Calculated properties

formula  symmetry  theory  result
rhombohedral Ba₆RhPt₂Au  #146  DFT (r2SCAN)  distance to the convex hull 53 meV atom⁻¹; atomization energy per atom 3.83 eV atom⁻¹; Fermi-level density of states 0.56 per eV per atom; unrenormalised electronic heat capacity coefficient 13.3 mJ/(mol K²); volumetric mass density 6.38 g cm⁻³; SOC-corrected formation energy -0.545 eV atom⁻¹
tetragonal Mg₂Pd₅As₂  #123  DFT (r2SCAN)  distance to the convex hull 76 meV atom⁻¹; atomization energy per atom 3.80 eV atom⁻¹; Fermi-level density of states 0.31 per eV per atom; unrenormalised electronic heat capacity coefficient 6.66 mJ/(mol K²); volumetric mass density 8.11 g cm⁻³
hexagonal TiNi₄Pt  #191  DFT (r2SCAN)  distance to the convex hull 100 meV atom⁻¹; atomization energy per atom 5.17 eV atom⁻¹; Fermi-level density of states 0.60 per eV per atom; unrenormalised electronic heat capacity coefficient 8.52 mJ/(mol K²); volumetric mass density 10.95 g cm⁻³; SOC-corrected formation energy -0.343 eV atom⁻¹
triclinic La₁₃Mg₂  #2  DFT (r2SCAN)  distance to the convex hull 29 meV atom⁻¹; atomization energy per atom 3.65 eV atom⁻¹; Fermi-level density of states 1.23 per eV per atom; unrenormalised electronic heat capacity coefficient 43.4 mJ/(mol K²); volumetric mass density 5.76 g cm⁻³
trigonal Y₃SbS₂  #164  DFT (r2SCAN)  distance to the convex hull 46 meV atom⁻¹; atomization energy per atom 5.40 eV atom⁻¹; Fermi-level density of states 0.34 per eV per atom; unrenormalised electronic heat capacity coefficient 4.86 mJ/(mol K²); volumetric mass density 5.26 g cm⁻³; SOC-corrected formation energy -1.930 eV atom⁻¹
Y2ScIn  P4/mmm  DFT (r2SCAN)  distance to the convex hull 42 meV atom⁻¹; atomization energy per atom 4.00 eV atom⁻¹; Fermi-level density of states 0.78 per eV per atom; unrenormalised electronic heat capacity coefficient 7.32 mJ/(mol K²); volumetric mass density 5.17 g cm⁻³
monoclinic Hf₂V₃Ge₄  #14  DFT (r2SCAN)  distance to the convex hull 0.0 meV atom⁻¹; atomization energy per atom 5.30 eV atom⁻¹; Fermi-level density of states 0.51 per eV per atom; unrenormalised electronic heat capacity coefficient 10.89 mJ/(mol K²); volumetric mass density 9.51 g cm⁻³; SOC-corrected formation energy -0.608 eV atom⁻¹
orthorhombic SrCa₂Ga₃  #65  DFT (r2SCAN)  distance to the convex hull 91 meV atom⁻¹; atomization energy per atom 2.85 eV atom⁻¹; Fermi-level density of states 0.47 per eV per atom; unrenormalised electronic heat capacity coefficient 6.66 mJ/(mol K²); volumetric mass density 4.02 g cm⁻³
trigonal Mg₃RhPt₂  #164  DFT (r2SCAN)  distance to the convex hull 0.0 meV atom⁻¹; atomization energy per atom 4.45 eV atom⁻¹; Fermi-level density of states 0.17 per eV per atom; unrenormalised electronic heat capacity coefficient 2.40 mJ/(mol K²); volumetric mass density 10.38 g cm⁻³; SOC-corrected formation energy -0.772 eV atom⁻¹
monoclinic RhVTe₄  #8  r2SCAN+rVV10  distance to the convex hull 69 meV atom⁻¹; atomization energy per atom 3.91 eV atom⁻¹; Fermi-level density of states 0.49 per eV per atom; unrenormalised electronic heat capacity coefficient 6.96 mJ/(mol K²); volumetric mass density 7.31 g cm⁻³; SOC-corrected formation energy -0.442 eV atom⁻¹
tetragonal Ca₂YSnO  #123  DFT (r2SCAN)  distance to the convex hull 114 meV atom⁻¹; atomization energy per atom 4.55 eV atom⁻¹; Fermi-level density of states 0.49 per eV per atom; unrenormalised electronic heat capacity coefficient 5.75 mJ/(mol K²); volumetric mass density 4.61 g cm⁻³; SOC-corrected formation energy -1.675 eV atom⁻¹
Mg2Ag2In  C2/c  DFT (r2SCAN)  distance to the convex hull 18 meV atom⁻¹; atomization energy per atom 2.47 eV atom⁻¹; Fermi-level density of states 0.25 per eV per atom; unrenormalised electronic heat capacity coefficient 3.00 mJ/(mol K²); volumetric mass density 6.54 g cm⁻³